Computed values

compound	symmetry	functional	result
Ru5Rh3	P2/m	MACE-MPA-0 (machine-learned potential)	cell volume 112.5 Å³; number of formula units Z 1
Cu7Ag2	I4/mmm	SevenNet-0 (machine-learned potential)	cell volume 238.4 Å³; number of formula units Z 2
FeSr2O2F2	I4/mmm	HSE03	cell volume (Z = 2) 208.8 Å³; volume per atom 14.91 Å³
SnAuK	C2/m	r²SCAN	cell volume (Z = 4) 364.0 Å³
Cu2Sn	I4/mmm	GGA-PBE	cell volume (Z = 2) 96.74 Å³
AuLuSrS3	Cmcm	MS0	cell volume (24 atoms) 533.8 Å³
CrKRb2Cl6	Fm-3m	HSE	cell volume (Z = 4) 1203 Å³; volume per atom 30.07 Å³
In2GeSe	I-42d	r2SCAN+rVV10	cell volume (Z = 4) 466.9 Å³
Al2MnSi	P2_1/c	r²SCAN	cell volume 237.1 Å³; number of formula units Z 4; volume per atom 14.82 Å³
Lu2NSeF	C2/m	PET-MAD-S 1.6 (machine-learned potential)	cell volume 348.2 Å³; number of formula units Z 4
Al2CuNiPt2	R3m	rMS-RPBEl	cell volume (hexagonal axes) 291.5 Å³; number of atoms in the cell 18; volume per atom 16.19 Å³
Ca2NbO3N	Pca21	r2SCAN+rVV10	cell volume 374.9 Å³; number of formula units Z 4
VN	P63mc	revPBE	cell volume (4 atoms) 43.70 Å³; volume per atom 10.93 Å³
Na3BiO4	Cmmm	PET-OMat-S (machine-learned potential)	cell volume 217.4 Å³; number of atoms in the cell 16
BiSbSeTe2	P2/m	r2SCAN+D3(BJ)	cell volume (Z = 2) 321.7 Å³
HfO2	Pca21	PET-OMAD-S+D3(BJ) (machine-learned potential)	cell volume 129.0 Å³; number of formula units Z 4
ZnSn4Te5	I4/mmm	r²SCAN	cell volume (20 atoms) 616.3 Å³
HgGdNaF6	P3	r²SCAN	cell volume (Z = 1) 113.9 Å³
Ca3N2	C2/m	r²SCAN	cell volume 1009 Å³; number of atoms in the cell 60
HgSr2N2	I4/mmm	r²SCAN	cell volume (10 atoms) 203.8 Å³
ZrFe4Co6Pd	P4/mmm	GGA-PBE	cell volume (12 atoms) 149.5 Å³
2H-MoTe2	P63/mmc	DFT-LDA	cell volume (6 atoms) 144.5 Å³
Er3Re2Si3	P63/mcm	r²SCAN	cell volume (Z = 2) 285.3 Å³; volume per atom 17.83 Å³
Zr2AlB2	Cmmm	r²SCAN	cell volume (10 atoms) 136.9 Å³
Ru2SiGe	P2_1	r²SCAN	cell volume 109.3 Å³; number of formula units Z 2
IrCs4O4	C2/m	r2SCANh	cell volume 444.6 Å³; number of atoms in the cell 18; volume per atom 24.70 Å³
Ga4CdSb4Te	R3m	r²SCAN	cell volume (hexagonal axes, Z = 3) 899.9 Å³
NiAl2B2	P4/mbm	SevenNet-0 (machine-learned potential)	cell volume (10 atoms) 100.2 Å³; volume per atom 10.02 Å³
GaCdPt2	P4/mmm	DFT-LDA	cell volume 60.62 Å³; number of formula units Z 1
Zn4Cu5	I4/mmm	r²SCAN	cell volume 223.0 Å³; number of formula units Z 2; volume per atom 12.39 Å³
LaAg2Ca	Fm-3m	GGA-PBEsol	cell volume (16 atoms) 403.8 Å³; volume per atom 25.24 Å³
CuRh6Mg	C2/m	PET-OMat-S (machine-learned potential)	cell volume 224.6 Å³; number of atoms in the cell 16